DFT results

| Crystal | Space group | Case | Functional | Remark | Magnetic moment [μB/atom] | experimental value |
|---|---|---|---|---|---|---|
| CuBe2GaS4 | I-4 | - | r²SCAN | - | 0.00 | - |
| C15 ZrZn2 | Fd-3m | - | revTPSS | - | 0.27 | saturation moment per atom 0.0567 μB |
| Fe₂RuIr₉ | P4/mmm | - | r²SCAN | - | 0.00 | - |
| VMnAs | Amm2 | - | r²SCAN | - | 0.07 | - |
| Fe₂Rh₉Zn | P4/mmm | - | r²SCAN | - | 0.00 | - |
| La₂MnScSe₅ | Cmc2₁ | - | r²SCAN | - | 0.00 | - |
| Hf₄Mn | Ibam | +1% (001) biaxial strain, out-of-plane dimension fixed | r²SCAN | - | 0.25 | - |
| KCaPu₂Br₈ | P2/m | - | r2SCAN+rVV10 | - | 0.92 | - |
| Zr₂Ti₅Co₂Pd | P4/mbm | - | r²SCAN | - | 0.00 | - |
| RbNiAsF₆ | P3 | - | r2SCAN+U | - | 0.22 | - |
| GdTaSi | P4/nmm | - | r²SCAN | - | 2.57 | - |
| La₂Co₃CuGe₄ | P4̄m2 | - | r²SCAN | - | 0.00 | - |
| K₂NaFeCl₆ | Fm3̄m | - | r2SCAN+U+rVV10 | - | 0.00 | - |
| DyV₈O₁₂ | C2/c | - | r2SCAN+U | 4f moments left out; the magnetic order is undecided | 0.24 | - |
| RbKMoCl₄Br₂ | C2 | +1.2% strain applied along the [001] axis | r²SCAN | - | 0.22 | - |
| NbReSi | Ima2 | - | r²SCAN | - | 0.00 | - |